According to r2SCAN with spin–orbit coupling, Fe2Mo (#227) has an orbital moments (spins along a, Mo) of -0.011 μB and an orbital moments (spins along a, Fe) of 0.041 μB.

At the r2SCAN with spin–orbit coupling level, AlCo2Zr2 (#65) shows an orbital moments (spins along c, Co) of 0.037 μB and an orbital moments (spins along b, Co) of 0.038 μB.

At the r2SCAN with spin–orbit coupling level, FeMo2W (#35) shows an orbital moments (spins along b, Fe) of 0.090 μB and an orbital moments (spins along c, W) of 0.010 μB.

At the r2SCAN with spin–orbit coupling level, SrVHO2 (P4/mmm) shows an orbital moments (spins along c, V) of -0.002 μB and an orbital moments (spins along a, V) of -0.032 μB.

According to r2SCAN with spin–orbit coupling, Pd9MnTi2 (#123) has an orbital moments (spins along c, Ti) of 0.003 μB and an orbital moments (spins along a, Ti) of 0.001 μB.

According to r2SCAN with spin–orbit coupling, CuPt6Ni (#123) has an orbital moments (spins along c, Ni) of 0.031 μB and an orbital moments (spins along a, Ni) of 0.022 μB.

According to r2SCAN with spin–orbit coupling, RhCo2Fe8 (#12) has an orbital moments (spins along b, Co) of 0.067 μB.

At the r2SCAN with spin–orbit coupling level, Co3MnY2 (#194) shows an orbital moments (spins along c, Co) of 0.084 μB and an orbital moments (spins along a, Co) of 0.076 μB.

At the r2SCAN with spin–orbit coupling level, MnLi3O2F2 (#65) shows an orbital moments (spins along b, Mn) of -0.019 μB.

According to r2SCAN with spin–orbit coupling, CoFeMnV (#216) has an orbital moments (spins along a, V) of -0.020 μB, an orbital moments (spins along a, Mn) of 0.009 μB, an orbital moments (spins along a, Fe) of 0.039 μB and an orbital moments (spins along a, Co) of 0.057 μB.

According to r2SCAN with spin–orbit coupling, RhCaSr2O6 (#225) has an orbital moments (spins along a, O) of 0.004 μB.

At the r2SCAN with spin–orbit coupling level, AuPd3Ni2 (#123) shows an orbital moments (spins along c, Ni) of 0.086 μB and an orbital moments (spins along a, Ni) of 0.086 μB.

At the r2SCAN with spin–orbit coupling level, Cs2LiFe(CN)6 (Fm-3m) shows an orbital moments (spins along [1 1 −1], Fe) of 0.002 μB and an orbital moments (spins along [1 −1 0], Fe) of 0.033 μB.

According to r2SCAN with spin–orbit coupling, PdCoFe2N (#123) has an orbital moments (spins along c, Co) of 0.070 μB, an orbital moments (spins along c, N) of 0.003 μB and an orbital moments (spins along a, Co) of 0.058 μB.

At the r2SCAN with spin–orbit coupling level, SnCrF4 (#15) shows an orbital moments (spins along b, Cr) of -0.017 μB.

According to r2SCAN with spin–orbit coupling, Co3Rh (P63/mmc) has an orbital moments (spins along c, Co) of 0.089 μB and an orbital moments (spins along a, Co) of 0.084 μB.